{"formula": "Ni₅AgIn₉", "sg": "#157", "case": "(0001) biaxial strain, ε = +2%", "xc": "SOGGA", "density of states N(E) averaged over approximately EF ± 0.4 eV [states/eV per atom]": 0.339}
{"formula": "Cu₂HgSiSe₂S₂", "sg": "#5", "xc": "r²SCAN + spin-orbit coupling", "remark": "The undoped crystal's own electrons and holes change the coefficient by 10 μV/K or more up to 10¹⁸ per cm³ at 600 K and up to 10¹⁹ at 900 K, and the second set's often at heavier doping and lower temperature too. Those values, of which some even have their sign reversed, hang on the gap, and on giving electrons and holes the same relaxation time. r2SCAN usually makes a gap too narrow. HSE06 gives these bands a gap of 1.19 eV", "intrinsic Seebeck coefficient at 300 K with DOS scattering [μV K⁻¹]": -726, "intrinsic Seebeck coefficient at 600 K with DOS scattering [μV K⁻¹]": -346, "intrinsic Seebeck coefficient at 900 K with DOS scattering [μV K⁻¹]": -216}